How well do first-principles methods describe Be2SiO4 (R-3)?

Thermal expansion at 300 K. Calculations give 2.8 10⁻⁶/K with a learned potential, quasi-harmonic to first order, on a structure that the potential relaxed and DFT didn't. Measurements give 6.36 10⁻⁶/K (phenacite, 298 to 1273 K).

Grüneisen parameter at 300 K. Calculations give 0.62 with a learned potential, quasi-harmonic to first order, on a structure that the potential relaxed and DFT didn't. Experiment gives 1.02 (phenacite, high-temperature limit, thermal expansion).

Heat capacity at 300 K. Calculations give 94.5 J/(K mol Be2SiO4) with a learned potential, quasi-harmonic to first order, at constant pressure, on a structure that the potential relaxed and DFT didn't. Experiment gives 22.84 cal/(mol K) (heat capacity, phenacite, 298 K) and 95.8 J/(mol K) (heat capacity, phenakite, 298 K).